Compound, Symmetry, Case, Functional, Remark, Result
orthorhombic SnAl4O7, "Pmn2_1, no. 31", "F(O), Wyckoff position 4b at (0.15, 0.2, 0.66), most favourable chemical potential limit for the defect", r2SCAN with HSE06 band edges, -, E_form at the VBM (q = +1) -1.68 eV; E_form at the VBM (q = 0) 2.00 eV; E_form at the VBM (q = -1) 6.28 eV
monoclinic HfAgKTe2Se, "P2_1/m, no. 11", "Nb(Hf), growth conditions giving the lowest defect formation energy", r2SCAN+rVV10 with HSE06 band edges, -, E_form at the VBM (q = +1) 0.69 eV; E_form at the VBM (q = 0) 0.49 eV; E_form at the VBM (q = -1) 1.03 eV; E_form at the VBM (q = -2) 2.02 eV
BaW2TeO9, P21, "N on O's site, site 2a at 0.21 0.68 0.06, in the growth that favours it most", r2SCAN with HSE06 band edges, -, E_form at the VBM (q = +3) -1.32 eV; E_form at the VBM (q = +2) 1.31 eV; E_form at the VBM (q = 0) 3.96 eV; E_form at the VBM (q = -1) 5.73 eV
tetragonal AlAgSiSe4, "I-4, no. 82", "Mg(Al), growth conditions giving the lowest defect formation energy", r2SCAN+rVV10 with HSE06 band edges, -, E_form at the VBM (q = 0) 1.26 eV; E_form at the VBM (q = -1) 1.43 eV
trigonal Mg2BaP2, "P-3m1, no. 164", "Va(Mg), growth conditions giving the lowest defect formation energy", r2SCAN+rVV10 with HSE06 band edges, -, E_form at the VBM (q = -1) 3.25 eV; E_form at the VBM (q = -2) 4.02 eV
monoclinic KBOF2, "P2_1/c, no. 14", "O(F), 4e (0.42, 0.17, 0.68), under optimal growth conditions for forming this defect", r2SCAN with HSE06 band edges, further charges may be stable, E_form at the VBM (q = +1) 0.79 eV; E_form at the VBM (q = 0) 1.57 eV; E_form at the VBM (q = -1) 4.80 eV
α-HgS, -, "Hg(S), growth conditions giving the lowest defect formation energy", r2SCAN+rVV10 with HSE06 band edges, further charges may be stable, E_form at the VBM (q = +2) -0.84 eV; E_form at the VBM (q = +1) 0.23 eV; E_form at the VBM (q = 0) 1.30 eV; E_form at the VBM (q = -1) 3.26 eV; E_form at the VBM (q = -2) 5.35 eV; E_form at the VBM (q = -3) 7.71 eV
tetragonal AgKO, "I4/mmm, no. 139", "Va(Ag), growth conditions giving the lowest defect formation energy", r2SCAN with HSE06 band edges, -, E_form at the VBM (q = +1) 1.10 eV; E_form at the VBM (q = 0) 1.31 eV; E_form at the VBM (q = -1) 2.70 eV
orthorhombic UO2Cl2, "Pnma, no. 62", "Cl(i), μi fixed by the host's decomposition phases", r2SCAN with HSE06 band edges, further charges may be stable, E_form at the VBM (q = +3) 0.19 eV; E_form at the VBM (q = +2) 0.39 eV; E_form at the VBM (q = +1) 0.28 eV; E_form at the VBM (q = 0) 2.22 eV; E_form at the VBM (q = -1) 4.10 eV
BaCuScTe2Se, Cmcm, "K on Ba's site, in the growth that favours it most", r2SCAN+rVV10 with HSE06 band edges, -, E_form at the VBM (q = 0) 0.40 eV; E_form at the VBM (q = -1) 0.41 eV
ordered inverse spinel TiMg2O4, -, "Va(Mg), under growth conditions most conducive to the defect, on the 4a site at (0, 0.25, 0)", r2SCAN with HSE06 band edges, -, E_form at the VBM (q = +3) 1.50 eV; E_form at the VBM (q = +2) 2.12 eV; E_form at the VBM (q = +1) 3.17 eV; E_form at the VBM (q = -1) 5.32 eV; E_form at the VBM (q = -2) 7.18 eV
PdSeO3, P21/m, "interstitial Cu, in equilibrium with the phases into which the crystal would decompose", r2SCAN+rVV10 with HSE06 band edges, further charges may be stable, E_form at the VBM (q = +1) 0.47 eV
orthorhombic LaSi2P6, "Cmc2_1, no. 36", "H(i), growth conditions giving the lowest defect formation energy", r2SCAN with HSE06 band edges, -, E_form at the VBM (q = +1) 0.45 eV; E_form at the VBM (q = -1) 2.42 eV
monoclinic AlCdCuTe3, "Cm, no. 8", "N(Te), under growth conditions most conducive to the defect, on the 2a site at (0.15, 0, 0.88)", r2SCAN+rVV10 with HSE06 band edges, -, E_form at the VBM (q = 0) 3.38 eV; E_form at the VBM (q = -1) 3.42 eV
orthorhombic SrBa3O4, "Cmmm, no. 65", "H(i), growth conditions giving the lowest defect formation energy", r2SCAN with HSE06 band edges, -, E_form at the VBM (q = +1) -1.21 eV; E_form at the VBM (q = -1) 4.15 eV
hexagonal CdS, "P6_3mc, no. 186", "O(S), 2b position, (x, y, z) = (1/3, 2/3, 0.44), growth chemical potentials giving the defect its lowest E_form", r2SCAN+rVV10 with HSE06 band edges, -, E_form at the VBM (q = +2) 1.25 eV; E_form at the VBM (q = 0) 0.51 eV; E_form at the VBM (q = -1) 3.41 eV
hexagonal NaPO3NH3, "P6_3, no. 173", "Va(Na), μi fixed by the host's decomposition phases", r2SCAN with HSE06 band edges, further charges may be stable, E_form at the VBM (q = 0) 2.55 eV; E_form at the VBM (q = -1) 4.40 eV
orthorhombic SnSrO3, "Imma, no. 74", "Sm(Sr), growth conditions giving the lowest defect formation energy", r2SCAN with HSE06 band edges, "further charges may be stable; The perfect crystal gains by a distortion that a defect or a carrier set off in another calculation, so it is probably unstable at 0 K, and these numbers are for the undistorted form", E_form at the VBM (q = +1) -2.69 eV; E_form at the VBM (q = 0) 0.77 eV
Si, -, "C(i), growth conditions giving the lowest defect formation energy", r2SCAN with HSE06 band edges, -, E_form at the VBM (q = +2) 4.32 eV; E_form at the VBM (q = +1) 3.74 eV; E_form at the VBM (q = 0) 4.17 eV; E_form at the VBM (q = -1) 5.21 eV; E_form at the VBM (q = -2) 6.81 eV
galena (PbS), "Fm-3m, no. 225", "S(Pb), growth conditions giving the lowest defect formation energy", r2SCAN+rVV10 with HSE06 band edges, further charges may be stable, E_form at the VBM (q = +2) 1.83 eV; E_form at the VBM (q = +1) 1.49 eV; E_form at the VBM (q = 0) 1.36 eV
orthorhombic CdHgS2, "Pna2_1, no. 33", "Cd(i), growth conditions giving the lowest defect formation energy", r2SCAN+rVV10 with HSE06 band edges, further charges may be stable, E_form at the VBM (q = +2) -0.45 eV; E_form at the VBM (q = +1) 0.84 eV; E_form at the VBM (q = 0) 2.16 eV
CaFe2O4-type In2SrO4, -, "Mg(In), Wyckoff position 4c at (0.07, 0.25, 0.39), growth conditions giving the defect its lowest formation energy", r2SCAN with HSE06 band edges, -, E_form at the VBM (q = +2) 1.13 eV; E_form at the VBM (q = +1) 1.06 eV; E_form at the VBM (q = 0) 1.50 eV; E_form at the VBM (q = -1) 2.57 eV
tetragonal InCu2BSe4, "I-4, no. 82", "Se(In), growth conditions giving the lowest defect formation energy", r2SCAN with HSE06 band edges, -, E_form at the VBM (q = +1) 0.95 eV; E_form at the VBM (q = 0) 1.43 eV; E_form at the VBM (q = -1) 2.35 eV; E_form at the VBM (q = -2) 3.69 eV; E_form at the VBM (q = -3) 5.46 eV
monoclinic Mg6Se5S, "C2/m, no. 12", "Al(Mg), 4i site, fractional coordinates 0.26, 0, 0.75, growth regime where this defect forms most readily", r2SCAN with HSE06 band edges, -, E_form at the VBM (q = +1) -1.32 eV; E_form at the VBM (q = 0) 1.31 eV; E_form at the VBM (q = -1) 4.04 eV
monoclinic Cd2Na3AsO6, "C2/m, no. 12", "Mg(Na), Wyckoff position 4g (0, 0.34, 0), chemical potential limit giving the lowest defect formation energy", r2SCAN with HSE06 band edges, -, E_form at the VBM (q = +1) -1.59 eV; E_form at the VBM (q = -1) 3.97 eV
orthorhombic ThCuTlSe3, "Cmcm, no. 63", "Va(Se), Wyckoff position 8f (0, 0.37, 0.57), at the chemical potential limit most favorable to the defect", r2SCAN+rVV10 with HSE06 band edges, further charges may be stable, E_form at the VBM (q = -4) 12.28 eV
rhombohedral Bi2Se2S, "R3m, no. 160", "H(i), growth conditions giving the lowest defect formation energy", r2SCAN+rVV10 with HSE06 band edges, -, E_form at the VBM (q = +1) 0.13 eV; E_form at the VBM (q = 0) 1.24 eV; E_form at the VBM (q = -1) 2.57 eV
dolomite-type MgSnB2O6, -, "O(i), growth conditions giving the lowest defect formation energy", r2SCAN with HSE06 band edges, further charges may be stable, E_form at the VBM (q = +2) 2.73 eV; E_form at the VBM (q = +1) 2.88 eV; E_form at the VBM (q = 0) 3.90 eV; E_form at the VBM (q = -1) 7.60 eV; E_form at the VBM (q = -2) 11.16 eV
trigonal Zn2Sr2O2SeS, "P3m1, no. 156", "Al(Zn), 1c site (2/3, 1/3, 0.78), most favorable growth conditions for the defect", r2SCAN with HSE06 band edges, -, E_form at the VBM (q = +1) 0.51 eV; E_form at the VBM (q = 0) 3.57 eV; E_form at the VBM (q = -1) 7.40 eV
monoclinic CaO2, "C2/c, no. 15", "C(O), μi fixed by the host's decomposition phases", r2SCAN with HSE06 band edges, further charges may be stable, E_form at the VBM (q = +2) 3.22 eV; E_form at the VBM (q = +1) 5.13 eV; E_form at the VBM (q = 0) 6.40 eV
monoclinic CdSiAsP, "Cc, no. 9", "Va(Si), growth conditions giving the lowest defect formation energy", r2SCAN with HSE06 band edges, -, E_form at the VBM (q = -3) 6.21 eV; E_form at the VBM (q = -4) 7.67 eV
cubic perovskite CaCsF3, -, "Y(Ca), growth conditions giving the lowest defect formation energy", r2SCAN with HSE06 band edges, further charges may be stable, E_form at the VBM (q = +1) -7.23 eV; E_form at the VBM (q = -1) 10.48 eV